First-principles data

orthorhombic B₄HfSc [Immm] / r2SCAN / average Bader volume per Sc atom: 9.1 Å³ / average Bader volume per Hf atom: 11.8 Å³ / average Bader volume per B atom: 9.7 Å³
Nb4ZnC2 [Cmcm] / r2SCAN / average Bader volume per Nb atom: 14.0 Å³ / average Bader volume per Zn atom: 17.5 Å³ / average Bader volume per C atom: 11.9 Å³
Ni3Sb2Se2 [C2/m] / r2SCAN / ε_2^inter(0.5 eV): 75 / ε_2^inter(0.75 eV): 54 / ε_2^inter(1 eV): 42 / ε_2^inter(1.25 eV): 30 / ε_2^inter(1.5 eV): 26 / ε_2^inter(2 eV): 20
monoclinic Al₆Be₆C₃S₄Se₅ [P2] / r2SCAN / phonon mean-free-path at a normalised accumulated thermal conductivity of 0.5 at 300 K (Peierls–Boltzmann equation, r²SCAN): 142.9 nm / isotopically pure average lattice thermal conductivity at 300 K (r2SCAN, BTE): 28.86 W/m·K / four-phonon scattering rate of heat-carrying phonons normalized to their total rate at 300 K (Boltzmann equation, r2SCAN functional): 3.7 % / κ_L(isotopically pure)/κ_L(natural) − 1 (r2SCAN, 300 K): 18.9 %
orthorhombic Ge₂Pr₃Ru₂ [Pbcm] / r2SCAN / bare plasma frequency ω_pl: 1.81 eV / root-mean-square Fermi velocity: 2.85 ×10⁵ m/s / ρ·λ: 46.2 ×10⁻¹⁶ Ω m² / smallest principal plasma frequency: 1.20 eV / plasma frequency along the direction where it is highest: 2.51 eV / resistivity × MFP along the best axis: 26.3 ×10⁻¹⁶ Ω m²
monoclinic FeNbTe₃ [P2₁/m] / PBEsol+U / ε_∞: 29.5 / ionic permittivity: 0.99 / refraction index: 5.43 / birefringence magnitude: 2.781 / normal-incidence reflectance below the band gap: 0.475 / electronic dipole polarizability: 29.1 Å³ per formula unit
rhombohedral ordered MgSe₀.₅Te₀.₅ [R-3m], at 2 GPa / r2SCAN (remark: doubtful) / directionally averaged lattice thermal conductivity κ_L at 300 K: 3.472 W/m·K / phonon thermal conductivity perpendicular to the c-axis at 300 K: 3.295 W/m·K / phonon thermal conductivity along the c-axis at 300 K: 3.828 W/m·K / average lattice thermal conductivity of the isotopically pure crystal at 300 K: 3.534 W/m·K
Pd2AuAgSn4 [P-3m1], +1.5% uniaxial strain along [0001] / SCAN / atomic volume: 21.0 Å3/atom
monoclinic Cu₄Dy₄Rb₂S₉ [C2/m] / r2SCAN / m_h* along b: 0.69 m_0 / hole eff. mass (18° from [10−1]): 2.0 m_0 / hole eff. mass (9° from [101]): 2.6 m_0
BaSrS2O6 [R-3], on the lattice of BaSrSe2O6 / HSE06 / theoretical E_g (direct): 5.932 eV
cubic Au₇Ga [Fm-3m] / r2SCAN / C11: 157 GPa / C12: 140 GPa / C44: 17.7 GPa
monoclinic cesium copper trichloride [C2/c] / r2SCAN + SOC / local orbital moment on Cu with [0.79 0 1] as the spin quantisation axis: 0.023 μ_B / μ_orb of Cu (spins ∥ b): 0.039 μ_B
orthorhombic AgMg₅Pt₆ [Immm] / r2SCAN / d_NN(Mg–Pt): 2.69 angstrom / d_NN(Pt–Ag): 2.81 angstrom
rhombohedral PSc₂Te [R-3m] / r2SCAN / C11: 157 GPa / C12: 40.9 GPa / C13: 52.7 GPa / C33: 147 GPa / C44: 65.4 GPa / C14: 15.9 GPa
orthorhombic ScSe₃ [Cmcm] / r2SCAN+rVV10 / average frequency weighted by the Sc partial VDOS: 183 cm-1 / average frequency weighted by the Se partial VDOS: 135 cm-1
Pnma HfSi(001) on P4/mmm NbIr(100) / r2SCAN+rVV10 / ideal work of separation: 4.22 J/m2 / smallest cross-interface atomic separation: 2.27 angstrom / Φ(HfSi) − Φ(NbIr): -0.701 eV
Co3RhSe8 [C2/m] / r2SCAN+rVV10 / unscreened Drude plasma frequency ħω_p: 3.79 eV / lowest principal unscreened plasma frequency: 2.89 eV / lowest plasmon energy ħω_pl: 21.60 eV / percentage of solar radiation absorbed by an opaque slab: 45 % / luminous transmittance T_lum for a 10 nm thin film: 27 % / energy width ΔE of the hyperbolic window: 0.00 eV
pyrite-type silica, at 1.5 GPa / r2SCAN / lowest q = 0 optical phonon frequency ν_opt (minus sign if imaginary): 346.1 cm-1 / mean clamped-ion dielectric constant: 3.727 / zero-frequency electronic refractive index (directional average): 1.931 / linear birefringence (e-ray index minus o-ray index): 0.000 [experiment: SiO2 (phase not stated) at ambient pressure: electronic permittivity = 2.3 (from n squared), size of the birefringence = 0.009; SiO2 (quartz, P3121) at ambient pressure: refractive index = 1.544 (optical frequencies)]
orthorhombic AgSY₂ [Cmcm] / r2SCAN / ω_p: 3.4 eV / v_F,rms: 0.45 ×10⁶ m/s / sum of the spin-up and spin-down DOS at the Fermi energy: 0.51 per eV per atom / electron-phonon coupling strength: 0.39 / λ_tr: 0.42 / phonon energy at 50% of the integrated transport EPC strength λ_tr: 13 meV
rhombohedral Ag₂AuGaLa₄(10-10) slab [R-3m], 4.6 Å film / r2SCAN / average nearest-neighbor distance ⟨d_NN⟩: 3.037 angstrom / vertical distance between the film's topmost and bottommost nuclei: 3.429 angstrom / minimum distance between any two atoms: 2.891 angstrom
tetragonal AgAlHg₂Te₄ [I-42m], Pt_Ag center, 1 in 4 / LAK / theoretical HOMO-LUMO gap: 0.000 eV
monoclinic Ag₂F₃ [C2/c] / r2SCAN / C11: 52.9 GPa / C12: 47.1 GPa / C13: 58.3 GPa / C22: 79.3 GPa / C23: 67.6 GPa / C33: 115 GPa
rhombohedral SiTi₅ [R32] / PET-OMat-S (machine-learned potential) / lowest q = 0 optical phonon frequency ν_opt (minus sign if imaginary): 136.7 cm-1
P42/mnm Ti2N(110) on Fm-3m GeTe(111) / r2SCAN+rVV10 (remark: this method failed a lab check: work of separation) / ideal work of separation: 3.24 J/m2